DFT results

Mo7Se8 in #2 / DFT (r2SCAN) / unit cell volume (Z = 2): 633.9 Å³
RbZn4As3 in P4/mmm / DFT (r2SCAN) / volume of the conventional unit cell (8 atoms): 179.4 Å³ / volume per atom: 22.42 Å³
Ag2Cu3 in R-3m / AM05 / unit cell volume (hexagonal axes): 204.9 Å³ / number of atoms in the cell: 15 / volume per atom: 13.66 Å³
Pt2MoNb in #6 / DFT (r2SCAN) / volume of the unit cell: 126.3 Å³ / number of atoms in the cell: 8
SrBa2As2 in #164 / DFT (PBEsol) / unit cell volume (5 atoms): 175.6 Å³
HfCo2Ge in #194 / DFT (r2SCAN) / unit cell volume (Z = 2): 113.6 Å³
α-Li3BO3 / hybrid DFT (HSE06) / conventional cell volume (Z = 4): 241.4 Å³
In4CdS3 in P2/c / DFT (r2SCAN) / unit cell volume: 384.0 Å³ / number of formula units Z: 2
PdO2F in #20 / DFT (PBEsol) / conventional cell volume (Z = 4): 182.9 Å³ / volume per atom: 11.43 Å³
Ni3PdFePt3 in #99 / MACE-MPA-0 (machine-learned potential) / cell volume (Z = 1): 108.5 Å³
HgSrO2 in #166 / DFT (LDA) / volume of the unit cell (hexagonal axes, 12 atoms): 227.9 Å³
Bi3Sb2Te2 in #12 / r2SCAN+rVV10 / unit cell volume: 486.9 Å³ / number of formula units Z: 2